First-principles data

BaGePoO₆ [No. 188]
functional: r²SCAN shifted to the HSE06 gap
onset of direct absorption at 1 per μm: 3.47 eV
calculated onset above band gap: 0.47 eV
onset of direct absorption at 10 per μm: 3.75 eV
direct absorption at 589 nm: 0.00 per μm
efficiency of an ideal solar cell 0.5 μm thick by direct absorption: 1.5 %